First-principles data

Within r2SCAN, antiperovskite Gd3AlC ((001) plane strained biaxially by -1.2%) (remark: without LO-TO splitting) is found to have a maximum zone-center phonon frequency (no LO-TO splitting) of 288 cm⁻¹. Ca1 Se3 Y2 (P-3m1) was studied in r2SCAN, where its visible light transmission (VLT) through a 10 nm film equals 78 %, its hyperbolic spectral bandwidth Δ(ħω) equals 0.69 eV and its average imaginary part of the interband relative permittivity (800–2500 nm) equals 13.